DFT results

| Formula | Space group | Method | Result |
|---|---|---|---|
| CdTa$_{2}$O$_{6}$ (cadmium metatantalate) | C2/m, #12 | DFT (PBEsol) | cell volume V (18 atoms) 238.6 Å³ |
| Ag$_{4}$HfSe$_{2}$S$_{2}$ | P$\bar{4}$2$_{1}$m, #113 | DFT-LDA | cell volume V 409.3 Å³; number of atoms in the cell 18 |
| Pb$_{3}$SnTeS$_{3}$ | P4/mmm, #123 | MACE-MPA-0 (machine-learned potential) | cell volume V (8 atoms) 229.5 Å³ |
| K2NaAgCl4 | Imma | r2SCAN+rVV10 | cell volume V (Z = 4) 806.7 Å³ |